First-principles data

Co$_{3}$Pt in Pmmn / r2SCAN / d(log moment)/d(log volume) 0.44 / bulk modulus 230 GPa
InYGa in P-62m / mBEEF (remark: doubtful: it includes the strain energy of another functional's geometry) / ΔE$_{f}$ -0.62 eV atom⁻¹
Sr$_{3}$CoIrO$_{6}$ in C2/c, Ir-193 Mossbauer data / r2SCAN / Ir Mössbauer shift δ (w.r.t. Ir metal) -0.79 mm/s
LaInTeO6 in P-31c, (0001) surface, ending in half a plane of La over 3 O / r2SCAN / energy of occupied surface states above the valence band maximum 0.31 eV / isotropic surface stress f (tensile positive) -1.3 N/m
Al$_{2}$TeSe$_{2}$ in I4$_{1}$md, at 300 K / r2SCAN+rVV10 / lattice thermal conductivity along the a axis 3.6 W/(m·K) / lattice thermal conductivity along the b axis 3.6 W/(m·K) / lattice thermal conductivity along the c axis 3.9 W/(m·K)
Y$_{4}$RuGa in C2/c / r2SCAN / theoretical density 5.50 g/cm³
HfSn$_{2}$ in Cmcm / r2SCAN / intraband plasma frequency 3.50 eV / √⟨v_F²⟩ 5.90 ×10⁵ m/s / ρλ 25.7 ×10⁻¹⁶ Ω m² / minimum plasma energy ħω_p 2.28 eV / maximum plasma energy ħω_p 4.06 eV / resistivity–mean free path product along the best axis 19.8 ×10⁻¹⁶ Ω m²
Al$_{2}$B in P-3m1 / PET-OMat-S (machine-learned potential) / frequency of the lowest Γ-point optical mode (negative values denote imaginary frequencies) 98.98 cm^-1